{"compound": "trigonal RbPbAsCl6", "space_group": "P312, #149", "method": "r2SCAN+rVV10", "conduction-band effective mass [m0]": 0.98}
{"compound": "trigonal ordered In0.75Ga0.25Te0.375Se0.625", "space_group": "P3m1, #156", "system": "neutral In vacancy (VIn) (site 3 of 6), cell size N_atoms = 48", "method": "HISS", "highest spin magnetic moment among all atomic sites [μ_B]": 0.098}
{"compound": "rhombohedral ordered BeMgSe0.5Te1.5", "space_group": "R3m, #160", "method": "PET-OMat-S (machine-learned potential)", "bulk modulus B0 [GPa]": 44}
{"compound": "tetragonal Hf4NiPd", "space_group": "P4/mcc, #124", "method": "r²SCAN", "DOS at EF [per eV per atom]": 0.65}
{"compound": "PtS-type PtO", "method": "r²SCAN", "CIE 1976 lightness": 64, "CIELAB a*": -1, "CIELAB b* (+ yellow, − blue)": -7, "C*": 7}
{"compound": "BiGaAlSe4", "space_group": "P4/nnc", "method": "r2SCAN+rVV10", "√⟨u_c²⟩ of Bi at 298 K [Å]": 0.111, "Bi RMS displacement ⊥ c at 298 K [Å]": 0.117, "√⟨u_c²⟩ of Ga at 298 K [Å]": 0.089, "Ga RMS displacement ⊥ c at 298 K [Å]": 0.123, "√⟨u_c²⟩ of Al at 298 K [Å]": 0.089, "Al RMS displacement ⊥ c at 298 K [Å]": 0.115}
{"compound": "orthorhombic Ba2Pt3Zn5", "space_group": "Ibam, #72", "method": "r²SCAN", "interband part of Im ε(ω) at a photon energy of 0.5 eV": 75, "interband part of Im ε(ω) at a photon energy of 0.75 eV": 41, "interband part of Im ε(ω) at a photon energy of 1 eV": 35, "interband part of Im ε(ω) at a photon energy of 1.25 eV": 27, "interband part of Im ε(ω) at a photon energy of 1.5 eV": 23, "interband part of Im ε(ω) at a photon energy of 2 eV": 16}
{"compound": "cubic Zr4Fe2N", "space_group": "Fd-3m, #227", "method": "r²SCAN", "electric field gradient Vzz at Fe [×10²¹ V/m²]": -1.39, "η of the EFG at Fe": 0.10, "electric field gradient Vzz at N [×10²¹ V/m²]": 0.38, "η of the EFG at N": 0.71, "N quadrupolar coupling constant CQ (absolute value) [MHz]": 0.187, "highest zero-field quadrupole resonance frequency of the N nuclei [MHz]": 0.174}
{"compound": "orthorhombic CaICl", "space_group": "Pnma, #62", "method": "r2SCAN+rVV10", "energy above the convex hull [meV atom⁻¹]": 21, "atomisation energy per atom [eV per atom]": 3.97, "ρ [g/cm3]": 3.28, "spin-orbit-corrected formation energy per atom [eV per atom]": -2.298}
{"compound": "orthorhombic La2Al3", "space_group": "Cmce, #64", "method": "r²SCAN", "formation energy [eV per atom]": -0.47}
{"compound": "rhombohedral BiScCl6", "space_group": "R-3, #148", "method": "PET-OMat-S+D3(BJ) (machine-learned potential)", "modulus of rigidity (Hill average) [GPa]": 16.31, "Young's modulus (Voigt–Reuss–Hill average) [GPa]": 40.78, "elastic stiffness c11 [GPa]": 46.47, "elastic stiffness c12 [GPa]": 12.55, "elastic stiffness c13 [GPa]": 20.17, "elastic stiffness c33 [GPa]": 47.39}
{"compound": "2H-CsNiF3", "system": "at T = 300 K", "method": "r2SCAN+U", "lattice thermal conductivity κL in the a direction [W/mK]": 0.91, "lattice contribution to the b-axis thermal conductivity [W/mK]": 0.91, "lattice part of the thermal conductivity along c [W/mK]": 11}
{"compound": "Li7TaO6", "space_group": "R3", "method": "r²SCAN", "remark": "signs depend on the cell's orientation", "piezoelectric constant e11 [C/m2]": 0.34, "piezoelectric constant e14 [C/m2]": 0.04, "piezoelectric constant e15 [C/m2]": -0.27, "piezoelectric constant e22 [C/m2]": -0.41, "piezoelectric constant e31 [C/m2]": -0.12, "piezoelectric constant e33 [C/m2]": -0.06}
{"compound": "monoclinic La6SiP2S3", "space_group": "C2/m, #12", "method": "r2SCAN+rVV10", "interband ε2 averaged over 800–2500 nm": 3.4}
{"compound": "zinc-blende BeS", "method": "G0W0+BSE", "exciton binding energy (lowest direct state) [eV]": 0.388, "EX (lowest bright state) [eV]": 6.895, "BSE refractive index at 589 nm": 2.417}
{"compound": "monoclinic ordered SnPtS2.5Se1.5", "space_group": "Pm, #6", "system": "neutral S vacancy (VS) (site 5 of 5), cell size N_atoms = 24", "method": "GW (G0W0 from r2SCAN)", "computed energy separation between the highest filled and lowest empty states [eV]": 0.766}
{"compound": "Sr2BiI", "space_group": "P4/mmm", "method": "r²SCAN", "minimum optical phonon frequency ω_min at the Γ point (imaginary modes negative) [cm⁻¹]": 39.55}
{"compound": "BaVO3Cl", "space_group": "Pnma", "system": "Se substituting for Cl, 1 in 8", "method": "r²SCAN", "energy of substitution [eV]": 3.47}
{"compound": "orthorhombic ordered Cs1.5Na0.5Te", "space_group": "Ibam, #72", "method": "r2SCAN+rVV10", "mean atomic volume [Å^3/atom]": 47.2}
{"compound": "bilayer SnF4", "method": "r2SCAN+rVV10", "work of separation W_sep [J/m²]": 0.519, "ks [GPa/nm]": 59.6, "interlayer gap between outermost atomic planes [Å]": 0.051}
{"compound": "rhombohedral Mg3Hg4Se2Te5", "space_group": "R3m, #160", "method": "SevenNet-0 (machine-learned potential)", "bulk modulus B0 [GPa]": 35}
{"compound": "V2IrB2", "space_group": "Pnnm", "method": "r²SCAN", "total DOS at the Fermi energy calculated with SOC [per eV per atom]": 0.49, "spin-orbit-corrected cohesive energy E_coh [eV per atom]": 6.36}
{"compound": "Zn5Ga4Al", "space_group": "Pmmn", "method": "r²SCAN", "Zn 3d contribution to N(EF) in states per eV per Zn atom": 0.012, "Ga 4s contribution to N(EF) in states per eV per Ga atom": 0.11, "Ga 4p contribution to N(EF) in states per eV per Ga atom": 0.29, "Al 3p contribution to N(EF) in states per eV per Al atom": 0.25}
{"compound": "rhombohedral Li8YO6", "space_group": "R-3, #148", "method": "HSE06", "computed Eg (one spin channel) [eV]": 7.26}